First-principles data

compound  space group  theory  S_vib(50 K) [J/(mol K)]  S_vib(100 K) [J/(mol K)]  S_vib(200 K) [J/(mol K)]  S_vib(298 K) [J/(mol K)]  S_vib(600 K) [J/(mol K)]  S_vib(1000 K) [J/(mol K)]  experiment
ZnBr₂  I4₁/acd  r2SCAN+rVV10  26.7  58.5  102.0  130.2  181.5  219.6  standard entropy = 33.1 cal/(mol K) (298 K)